Simulation summary

| Compound | Symmetry | Method | Remark | Result |
|---|---|---|---|---|
| Mg₄SSe₃ | Pm-3m | PBEsol | - | cell volume (8 atoms) 156.1 Å³ |
| In3AlAs4 | P-43m | r²SCAN+rVV10 | - | volume of the conventional unit cell 213.0 Å³; number of atoms in the cell 8 |
| Rb3Au2I | Immm | rev-vdW-DF2 | - | unit cell volume 544.9 Å³; number of atoms in the cell 12 |
| LiCu₂AlS₄ | I-4 | r2SCAN | - | unit cell volume (Z = 2) 297.4 Å³ |
| PtAu₅ | Cmmm | EAM (force field) | - | unit cell volume 199.7 Å³; number of atoms in the cell 12 |
| Sr₃Ni₃Si₇ | Amm2 | r2SCAN | - | cell volume 461.8 Å³; number of formula units Z 2; volume per atom 17.76 Å³ |
| layered LiRhO₂ | R-3m | r2SCAN | - | cell volume (hexagonal axes) 112.8 Å³; number of formula units Z 3; volume per atom 9.398 Å³ |
| RbCr₂Se₄ | C2/m | r²SCAN+rVV10 | - | unit cell volume 366.5 Å³; number of atoms in the cell 14 |
| AlSiP | Cm | PBEsol | - | cell volume 244.9 Å³; number of formula units Z 4 |
| Si₂TeS₃ | Cm | r²SCAN+D4 | - | unit cell volume 337.4 Å³; number of atoms in the cell 12; volume per atom 28.11 Å³ |
| zinc-blende SiGe | - | r²SCAN+SOC | - | volume of the unit cell 170.5 Å³; number of atoms in the cell 8 |
| Cd₂Al₃GaTe₈ | C2 | PET-OMAD-S (machine-learned potential) | - | unit-cell volume 884.6 Å³; number of formula units Z 2 |
| ZnHgTe₂ | P3m1 | Stillinger-Weber (force field) | - | volume of the unit cell (4 atoms) 123.5 Å³ |
| SnSi3 | P63/mmc | r2SCAN | - | volume of the conventional unit cell 376.0 Å³; number of formula units Z 4 |
| Sc₃GaAl₂N₆ | Cm | r2SCAN | - | volume of the unit cell 301.9 Å³; number of atoms in the cell 24 |
| Ca₃NbVO₈ | Cm | r2SCAN | - | cell volume V 360.9 Å³; number of formula units Z 2; volume per atom 13.88 Å³ |
| LaPdP | P6₃/mmc | r2SCAN | - | unit-cell volume (6 atoms) 126.8 Å³ |
| Be₈SeO₇ | P3m1 | PBEsol | - | unit-cell volume 127.8 Å³; number of formula units Z 1; volume per atom 7.985 Å³ |
| Sn₂Co | I4/mcm | r2SCAN | - | unit cell volume 216.1 Å³; number of atoms in the cell 12 |
| MnP-type nickel germanide | - | r2SCAN | - | unit-cell volume 106.2 Å³; number of atoms in the cell 8 |
| Ta₂W₃ | I4/mmm | r²SCAN+SOC | - | cell volume 166.1 Å³; number of atoms in the cell 10; volume per atom 16.61 Å³ |
| Ba₅MoCr₄O₁₅ | Amm2 | PBE+U | - | volume of the conventional unit cell (50 atoms) 653.0 Å³; volume per atom 13.06 Å³ |
| zinc-blende cadmium telluride | - | r²SCAN+rVV10 | - | volume of the unit cell (8 atoms) 277.1 Å³ |
| Ca2Ga6SiGe | Amm2 | LDA | - | unit cell volume (20 atoms) 385.4 Å³ |
| NbMo₇ | P4/mmm | MACE-MPA-0 (machine-learned potential) | - | unit cell volume 127.8 Å³; number of atoms in the cell 8 |
| TiSiC₂ | P3m1 | PET-MAD-S 1.6 (machine-learned potential) | - | volume of the conventional unit cell (4 atoms) 46.86 Å³ |
| BaZn₂O₃ | Immm | r2SCAN | - | conventional cell volume (12 atoms) 160.0 Å³; volume per atom 13.33 Å³ |
| NiCoAl₂ | R3m | EAM (force field) | doubtful: it relaxed to a cell whose proportions differ from the given one's by over 8% | unit cell volume (hexagonal axes) 163.9 Å³; number of formula units Z 3; volume per atom 13.66 Å³ |
| SrCd₂Ag₃ | P6/mmm | PBEsol | - | volume of the unit cell (Z = 1) 132.4 Å³ |
| SrLiSF | P4/nmm | r²SCAN+SOC | - | unit cell volume 140.0 Å³; number of atoms in the cell 8; volume per atom 17.49 Å³ |
| IrGe | P4/nmm | MACE-MPA-0 (machine-learned potential) | - | volume of the conventional unit cell (4 atoms) 62.11 Å³ |
| KLi₂LuSb₂ | P-3m1 | PET-OMAD-S (machine-learned potential) | - | unit-cell volume (6 atoms) 157.5 Å³ |